Simulation summary

According to r2SCAN, Ga6NiU2 [Fm-3m] has a unit cell volume (Z = 4) of 649.8 Å³. At the LDA level, Co5Mn3La4Ge4 [R3m] shows a volume of the conventional unit cell (hexagonal axes, 48 atoms) of 844.0 Å³ and a volume per atom of 17.58 Å³.